Calculated properties

According to DFT (LDA), HfRhNiCu (Pmmm) (ε<sub>biax</sub> = +0.8% in the (001) plane) has a density of states within about 0.2 eV of the Fermi level of 0.287 states/eV per atom, a mean Fermi velocity of 2.960 10⁵ m/s, an energy relative to the unstrained cell of 1.658 meV/atom and a mean in-plane stress, positive in tension of 2.546 GPa.
At the DFT-r2SCAN level, Pd<sub>3</sub>S(101) surface (Cmcm) shows a surface energy of 1.14 J/m2.
According to DFT-r2SCAN, EuIr<sub>2</sub>P<sub>2</sub> (P3<sub>2</sub>21) has a hole mass (in the ab plane) of 15 m_e and a hole mass (along c) of 29 m_e.
According to DFT-r2SCAN, Ag<sub>7</sub>S<sub>2</sub>ClF<sub>2</sub> (Imm2) has a quadrupole coupling size (Cl) of 1.60 MHz, a highest NQR line (Cl) of 0.804 MHz, a field gradient Vzz (F) of -1.25 ×10²¹ V/m² and a field gradient's asymmetry (F) of 0.18.
According to r2SCAN+U, Cs<sub>3</sub>CuHg<sub>2</sub>F<sub>9</sub> (C2/m) has a sizes of spin moments (with spin-orbit coupling, Cu) of 0.79 μB.
At the r2SCAN-L level, CeCoGe<sub>3</sub> (I4mm) (-0.5% [100] uniaxial strain) shows a density of states within about 0.2 eV of the Fermi level of 1.279 states/eV per atom.
According to DFT-HSE06, CdZn<sub>2</sub>SeTe<sub>2</sub> (P3m1) (remark: doubtful: it includes the strain energy of another functional's geometry) has an energy of formation of -0.63 eV/atom.
According to DFT-r2SCAN, rock-salt TiC has a transverse speed of sound in a polycrystal of 6.255 km/s and an elastic Debye temperature of 949.6 K. In the lab, TiC (Fm-3m) shows a transverse speed of sound of 6.1 km/s (ceramic, 96% dense, pulse-echo ultrasonic) and a Debye temperature of 940 K (from elastic constants).
According to DFT-r2SCAN, LiBaClF2 (Cmcm) has a r2SCAN gap without the coupling of 7.04 eV.
According to r2SCAN+rVV10, C<sub>16</sub>H<sub>28</sub>N<sub>2</sub>NiO<sub>8</sub> (P-1) has a net moment of 0.04 μB/atom.
According to PET-MAD-S 1.6 (machine-learned potential), Hg<sub>2</sub>Zn<sub>2</sub>Se<sub>3</sub>Te (Cm) (ε<sub>biax</sub> = -1.2% in the (001) plane) has a lowest optical phonon at the zone centre (negative if imaginary) of 19.44 cm⁻¹.
At the DFT-r2SCAN level, SrAgZnAl<sub>2</sub> (Imm2) shows a plasma frequency of 5.51 eV, a rms Fermi velocity of 7.45 ×10⁵ m/s, a resistivity times mean free path of 12.7 ×10⁻¹⁶ Ω m², a lowest plasma frequency of 5.24 eV, a highest plasma frequency of 5.69 eV and a resistivity times mean free path along best axis of 12.1 ×10⁻¹⁶ Ω m².
At the DFT-r2SCAN level, BaSrBi<sub>2</sub>O<sub>6</sub> (P2<sub>1</sub>) (absolute temperature 300 K) shows a lattice thermal conductivity (a) of 1.6 W/(m K), a lattice thermal conductivity (b) of 1.6 W/(m K) and a lattice thermal conductivity (c) of 1.4 W/(m K).
According to DFT-r2SCAN, BaSr<sub>2</sub>Cd<sub>4</sub> (Immm) has a unscreened plasma energy of free electrons of 3.42 eV, a least unscreened plasma energy over polarisations of 3.08 eV, a lowest plasmon of 8.08 eV, a plasmonic quality −ε1/ε2 at 633 nm of 1.2, a sunlight absorbed by an opaque piece of 33 % and a daylight through a 10 nm film of 48 %.
According to r2SCAN+rVV10, C<sub>6</sub>H<sub>10</sub>Cl<sub>2</sub>N<sub>4</sub> (P2<sub>1</sub>/c) has a hole mass (along b) of 2.0 m_e, a hole mass (at 3° from [10−1]) of 3.0 m_e and a hole mass (at 24° from the normal to the bc plane) of 5.1 m_e.
At the r2SCAN+rVV10 level, BaSrAgBi (F-43m) (absolute temperature 300 K) shows a lattice thermal conductivity of 0.97 W/(m K), an isotopically pure lattice thermal conductivity of 0.97 W/(m K), a lattice thermal conductivity in 100 nm grains of 0.81 W/(m K), a lattice thermal diffusivity of 0.80 mm²/s, an isochoric heat capacity of 1.20 MJ/(m³ K) and a heat capacity weighted anharmonic linewidth percent of frequency of 4.1.